Formula, Space group, Case, Method, Result
chalcopyrite BeGeP2, -, face: (1 1 0), "a learned potential, on slabs that it relaxed and DFT didn't", "⟨γ⟩_Wulff (MLIP-relaxed slabs, not DFT-relaxed) 1.39 J/m2; area fraction of the dominant facet family in the Wulff shape (MLIP-relaxed slabs, no DFT relaxation) 32 %; Wulff shape flatness (MLIP-relaxed slabs, no DFT relaxation) 1; equilibrium crystal shape (ECS) elongation from MLFF-relaxed slabs without DFT relaxation 1.05; sphericity of the equilibrium crystal shape from slabs relaxed with a machine-learning potential rather than DFT 0.96; area fraction of {110} facets in the Wulff shape (MLIP-relaxed slabs, no DFT relaxation) 23 %"
Cu7GaAl4, C2/m, -, "a learned potential, on slabs that it relaxed and DFT didn't", "⟨γ⟩_Wulff (MLIP-relaxed slabs, not DFT-relaxed) 1.591 J/m2; area fraction of the dominant facet family in the Wulff shape (MLIP-relaxed slabs, no DFT relaxation) 12 %; Wulff shape flatness (MLIP-relaxed slabs, no DFT relaxation) 1.03; equilibrium crystal shape (ECS) elongation from MLFF-relaxed slabs without DFT relaxation 1.08; sphericity of the equilibrium crystal shape from slabs relaxed with a machine-learning potential rather than DFT 0.98"